According to r2SCAN with spin–orbit coupling, electron transport in As<sub>2</sub>Ge<sub>2</sub>Se<sub>5</sub> (space group No. 164) (remark: The undoped crystal's own electrons and holes change the coefficient by 10 μV/K or more up to 10¹⁸ per cm³ at 600 K and up to 10¹⁹ at 900 K, and the second set's often at heavier doping and lower temperature too. Those values hang on the gap, and on giving electrons and holes the same relaxation time. r2SCAN usually makes a gap too narrow. HSE06 gives these bands a gap of 0.70 eV) has a Seebeck coefficient at 900 K and a carrier concentration of 1e+19 cm⁻³ of -180 μV K⁻¹, a Seebeck coefficient at 900 K and a carrier concentration of 1e+20 cm⁻³ of -259 μV K⁻¹ and a Seebeck coefficient at 900 K and a carrier concentration of 1e+21 cm⁻³ of -134 μV K⁻¹.

According to r2SCAN+rVV10, Sr8CaP6 (space group R-3) has a Sr–P nearest-neighbor distance of 2.99 Å and a Ca–P nearest-neighbor distance of 3.24 Å.

At the r2SCAN+rVV10 level, ordered ZnSn<sub>0.5</sub>Si<sub>0.5</sub>As<sub>2</sub> (space group No. 82) shows a G of 41 GPa and a Young's modulus (Y) of 103 GPa.

According to r2SCAN+rVV10, BaCaCdSb<sub>2</sub> (space group No. 36) has an rms displacement of Cd along the a axis at 298 K of 0.107 Å, a √⟨u_b²⟩ of Cd at 298 K of 0.114 Å, an rms thermal displacement of Cd atoms parallel to c at 298 K of 0.128 Å, an rms displacement of Sb along the a axis at 298 K of 0.093 Å, a √⟨u_b²⟩ of Sb at 298 K of 0.101 Å and an rms thermal displacement of Sb atoms parallel to c at 298 K of 0.111 Å.

According to r2SCAN+rVV10, Hg3Te2Br2 (space group I213) has a vibrational free energy at 50 K of 11 meV/atom, a vibrational free energy at 100 K of 0.0 meV/atom, a vibrational free energy at 200 K of -39 meV/atom, a vibrational free energy at 298 K of -90 meV/atom, a vibrational free energy at 600 K of -291 meV/atom and a vibrational free energy at 1000 K of -618 meV/atom.

According to r2SCAN+rVV10 with HSE06 band edges, the Sb<sub>Sn</sub> defect in ordered SnTe<sub>0.5</sub>S<sub>1.5</sub> (space group No. 12) (Wyckoff site 4g, x = 0, y = 0.25, z = 0, growth conditions minimizing the defect's E<sub>form</sub>) has a formation energy (E<sub>F</sub> = E<sub>g</sub>/2) of 0.49 eV.

At the r²SCAN level, KV5Se8 (space group Cm) (at 600 K) shows a median mean free path of heat carriers of 12 nm, a median group velocity v<sub>g</sub> of the heat carriers of 2.2 km/s and a median τ<sub>ph</sub> (heat carriers) of 4.6 ps.

At the r²SCAN level, GaIr<sub>2</sub>Nb<sub>2</sub>Sb (space group No. 122) shows a n(Ga 4p) per atom summed over filled states of 2.4, a mean energy of the filled gallium 4p states measured from the valence band edge of -2.46 eV, a n(Sb 5s) per atom summed over filled states of 1.5, a mean energy of the filled antimony 5s states measured from the valence band edge of -10.47 eV, a n(Sb 5p) per atom summed over filled states of 3.4 and a mean energy of the filled antimony 5p states measured from the valence band edge of -4.01 eV.